Calculated properties

At the DFT-LDA level, ordered Mg0.25Cd0.75S0.5Se0.5 (Fmm2) shows a unit-cell volume of 814.8 Å³ and a number of atoms in the cell of 32.
At the PET-OMat-S (machine-learned potential) level, PdPt5Ge3 (Amm2) shows a volume of the unit cell (18 atoms) of 285.5 Å³ and a volume per atom of 15.86 Å³.